Calculated properties

Within SevenNet-l3i5 (machine-learned potential), SnPd (No. 63) is found to have a frequency of the lowest Γ-point optical mode (negative values denote imaginary frequencies) of 50.81 1/cm.

Within PBEsol, Mg3SnTe4 (R-3m) is found to have a frequency of the lowest Γ-point optical mode (negative values denote imaginary frequencies) of 49.54 1/cm.

Within PBEsol, LiO (lithium peroxide) (No. 189) (under 3 GPa) is found to have a frequency of the lowest Γ-point optical mode (negative values denote imaginary frequencies) of 126.4 1/cm, an isotropic average of the lattice thermal conductivity tensor at 300 K of 9.063 W/m-K, a κ<sub>ph</sub>(300 K) perpendicular to the c axis of 8.258 W/m-K, a c-axis lattice thermal conductivity at 300 K of 10.67 W/m-K and a mean κ<sub>lat</sub> of the monoisotopic crystal at T = 300 K of 9.109 W/m-K.

Within PBEsol, orthorhombic magnesium silicon nitride is found to have a frequency of the lowest Γ-point optical mode (negative values denote imaginary frequencies) of 212.1 1/cm, an average high-frequency dielectric constant of 4.418 and a mean long-wavelength refractive index of 2.102.

Within HISS, EuGe2-type barium disilicide is found to have a frequency of the lowest Γ-point optical mode (negative values denote imaginary frequencies) of 141.1 1/cm.

Within SevenNet-l3i5 (machine-learned potential), NiMoB<sub>2</sub> (No. 62) (remark: doubtful: it relaxed to a cell whose proportions differ from the given one's by over 8%) is found to have a frequency of the lowest Γ-point optical mode (negative values denote imaginary frequencies) of 77.89 1/cm.

Within SevenNet-l3i5+D3(BJ) (machine-learned potential), CdSr<sub>3</sub>S<sub>4</sub> (No. 221) is found to have a frequency of the lowest Γ-point optical mode (negative values denote imaginary frequencies) of -72.08 1/cm.

chalcopyrite copper indium sulfide (No. 122) was studied in PBEsol, where its frequency of the lowest Γ-point optical mode (negative values denote imaginary frequencies) equals 72.39 1/cm.

Within PET-OMat-S+D3(BJ) (machine-learned potential), HfVI6 (P-31m) (remark: not the ground state) is found to have a frequency of the lowest Γ-point optical mode (negative values denote imaginary frequencies) of 50.98 1/cm.

Within PBEsol, Zn<sub>3</sub>LiPt<sub>2</sub>Zr<sub>3</sub> (No. 189) is found to have a frequency of the lowest Γ-point optical mode (negative values denote imaginary frequencies) of 100.8 1/cm.

Ti<sub>4</sub>C<sub>2</sub>PS (No. 187) was studied in PBEsol, where its frequency of the lowest Γ-point optical mode (negative values denote imaginary frequencies) equals 159.8 1/cm, its ρ<sub>ph</sub>(300 K) in the ab plane equals 22.01 micro-ohm cm, its 300 K lattice-scattering resistivity along c equals 29.99 micro-ohm cm, its λ equals 0.289 and its conduction-electron mean free path at 300 K equals 7.125 nm.

LiFeO3 (R-3) was studied in MACE-MPA-0+D3(BJ) (machine-learned potential), where its frequency of the lowest Γ-point optical mode (negative values denote imaginary frequencies) equals 175.0 1/cm.

CuAlTi<sub>2</sub> (No. 123) (in the Ti<sub>2</sub>AlAg lattice) was studied in N12, where its frequency of the lowest Γ-point optical mode (negative values denote imaginary frequencies) equals 146.5 1/cm.

RhCu2In (P4/mmm) was studied in PBEsol, where its frequency of the lowest Γ-point optical mode (negative values denote imaginary frequencies) equals 125.9 1/cm.

Within r²SCAN, PbPtF<sub>6</sub> (No. 148) is found to have a frequency of the lowest Γ-point optical mode (negative values denote imaginary frequencies) of 80.23 1/cm, an average high-frequency dielectric constant of 3.057 and a mean long-wavelength refractive index of 1.748.

TaSi (No. 63) was studied in MACE-MPA-0 (machine-learned potential), where its frequency of the lowest Γ-point optical mode (negative values denote imaginary frequencies) equals 97.96 1/cm.

Pb<sub>3</sub>TeO<sub>4</sub>I<sub>2</sub> (No. 38) was studied in PBEsol, where its frequency of the lowest Γ-point optical mode (negative values denote imaginary frequencies) equals 51.88 1/cm, its average high-frequency dielectric constant equals 7.179 and its mean long-wavelength refractive index equals 2.679.

Bi<sub>2</sub>SnZn (No. 122) (+1.5% uniaxial deformation along [001]) was studied in PBEsol, where its frequency of the lowest Γ-point optical mode (negative values denote imaginary frequencies) equals 26.24 1/cm.

Within r²SCAN, ordered CaHf<sub>0.5</sub>Zr<sub>0.5</sub>As<sub>2</sub> (No. 10) (in the Ca<sub>2</sub>HfZrP<sub>4</sub> lattice) is found to have a frequency of the lowest Γ-point optical mode (negative values denote imaginary frequencies) of 92.43 1/cm.

Within MACE-MPA-0 (machine-learned potential), Pb2GeSn (Pmm2) is found to have a frequency of the lowest Γ-point optical mode (negative values denote imaginary frequencies) of 16.93 1/cm.

Measurements on unstrained CeO2 (Fm-3m) find a refractive index of 2.18 (at 550 nm). Measurements on unstrained CeO2 (fluorite, Fm-3m) find an electronic permittivity of 5.31. Within PBEsol, ceria (CeO<sub>2</sub>) (No. 225) (+3% [001]/[110] shear strain) is found to have a frequency of the lowest Γ-point optical mode (negative values denote imaginary frequencies) of 272.6 1/cm, an average high-frequency dielectric constant of 7.803 and a mean long-wavelength refractive index of 2.793.

Within PBEsol, CaPdF6 (Fm-3m) (+1% biaxial strain in the (111) plane) is found to have a frequency of the lowest Γ-point optical mode (negative values denote imaginary frequencies) of -47.81 1/cm, an average high-frequency dielectric constant of 2.353, a mean long-wavelength refractive index of 1.534 and a double refraction (n<sub>e</sub> − n<sub>o</sub>) of -0.005.

Within PBEsol, L12 Rh<sub>3</sub>Nb ((111)-plane biaxial strain: -2%) is found to have a frequency of the lowest Γ-point optical mode (negative values denote imaginary frequencies) of 149.5 1/cm.

Within PET-OMat-S (machine-learned potential), Al<sub>2</sub>RuTi (No. 216) (under 4 GPa) is found to have a frequency of the lowest Γ-point optical mode (negative values denote imaginary frequencies) of 189.9 1/cm, an isotropic average of the lattice thermal conductivity tensor at 300 K of 12.34 W/m-K and a mean κ<sub>lat</sub> of the monoisotopic crystal at T = 300 K of 12.66 W/m-K.

Within r²SCAN, FeNi4 (Immm) (-1.5% biaxial strain in the (100) plane) is found to have a frequency of the lowest Γ-point optical mode (negative values denote imaginary frequencies) of 131.9 1/cm.

CuPd<sub>3</sub> (No. 47) was studied in HSE06, where its frequency of the lowest Γ-point optical mode (negative values denote imaginary frequencies) equals 96.25 1/cm.

ordered Au<sub>2</sub>AgZn<sub>0.5</sub>Cd<sub>0.5</sub> (No. 139) was studied in r²SCAN, where its frequency of the lowest Γ-point optical mode (negative values denote imaginary frequencies) equals 51.14 1/cm.

Within PET-OMAD-S (machine-learned potential), RhCdTlCl<sub>6</sub> (No. 149) ((10-10)-plane biaxial strain: +0.5%) is found to have a frequency of the lowest Γ-point optical mode (negative values denote imaginary frequencies) of 24.12 1/cm.

Within r²SCAN, monoclinic zirconium molybdate (No. 15) (-0.75% uniaxial deformation along [001]) is found to have a frequency of the lowest Γ-point optical mode (negative values denote imaginary frequencies) of 66.61 1/cm, an average high-frequency dielectric constant of 4.563 and a mean long-wavelength refractive index of 2.136.

Within HSE06, Ba2TaO4 (I4/mmm) is found to have a frequency of the lowest Γ-point optical mode (negative values denote imaginary frequencies) of 85.69 1/cm.

ZrBi<sub>2</sub>MgO<sub>6</sub> (No. 148) was studied in LDA, where its frequency of the lowest Γ-point optical mode (negative values denote imaginary frequencies) equals 100.0 1/cm.

Ge<sub>5</sub>C<sub>3</sub> (No. 160) was studied in GFN1-xTB (tight binding), where its frequency of the lowest Γ-point optical mode (negative values denote imaginary frequencies) equals 43.06 1/cm.